DFT results

triclinic AgYNa2I2Br4 (space group P1) by DFT-LDA (remark: doubtful: the cell and its end members may not have kept one structure) → energy of mixing from Na2YAgI6 and Na2YAgBr6 in the R3 structure -2.264 meV/atom